Simulation summary

1. Nb2Ta7 [P-3m1, #164]: r2SCAN reflectance (λ = 450 nm) 44 %, reflectance (λ = 550 nm) 38 %, reflectance (λ = 633 nm) 51 %, reflectance (λ = 650 nm) 57 %
2. D03 GaFe3 [Fm-3m, #225]: revPBE magnetic moment per atom 1.63 μB per atom